Ag2MnSnSe4 (silver manganese tin selenide) (space group No. 121) by r2SCAN+rVV10 => cell volume (16 atoms) 425.3 Å³, volume per atom 26.58 Å³